First-principles data

Task: estimate the r2SCAN meta-GGA result for Gd8Si8O27 (space group P1) (remark: the magnetic order is undecided).
Answer: total magnetic moment 0.00 μB per formula unit

Task: estimate the DFT (PBEsol) result for Fe2MgO4 (space group Fd-3m) (remark: not the ground state).
Answer: total magnetic moment 8.72 μB per formula unit

Task: estimate the r2SCAN+rVV10 result for Ca2CdN2 (space group I4/mmm).
Answer: total magnetic moment 0.00 μB per formula unit

Q: What does DFT (PBE) give for CdTbCsTe3 (space group Cmcm) (remark: 4f moments left out)?
A: The total magnetic moment is 0.00 μB per formula unit.

Task: estimate the r2SCAN meta-GGA result for In2CuGeO6 (space group Ibca).
Answer: total magnetic moment 0.00 μB per formula unit

Task: estimate the r2SCAN meta-GGA result for Ca2Cu(AsO4)2·2H2O (space group P21/c).
Answer: total magnetic moment 1.00 μB per formula unit

Task: estimate the r2SCAN meta-GGA result for AcHg2Sn (space group Fm-3m).
Answer: total magnetic moment 0.00 μB per formula unit

Q: What does WC give for CoFe2Pt3 (space group Pmm2) (remark: another spin order may be lower)?
A: The total magnetic moment is 8.60 μB per formula unit.

Q: What does HSE06 hybrid DFT give for Y3CoO6 (space group Cmc21) (remark: the magnetic order is undecided)?
A: The total magnetic moment is 4.0 μB per formula unit.

Task: estimate the r2SCAN meta-GGA result for Zr2O (space group Pnnm).
Answer: total magnetic moment 0.00 μB per formula unit

Task: estimate the r2SCAN+rVV10 result for CrMnSe2Br (space group Pnma).
Answer: total magnetic moment 0.00 μB per formula unit

Q: What does r2SCAN meta-GGA give for Al6Zn3Ce (space group P-6m2)?
A: The total magnetic moment is 0.92 μB per formula unit.

Q: What does HSE06 hybrid DFT give for Fe5Rh3 (space group Im-3m)?
A: The total magnetic moment is 19.03 μB per formula unit.

Q: What does r2SCAN+rVV10 give for PaAuRbTe3 (space group Cmcm)?
A: The total magnetic moment is 0.00 μB per formula unit.

Task: estimate the optB88-vdW result for MnTiSe4 (space group P2/m).
Answer: total magnetic moment 0.00 μB per formula unit

Task: estimate the r2SCAN+rVV10 result for Bi2Eu (space group Cmcm).
Answer: total magnetic moment 0.00 μB per formula unit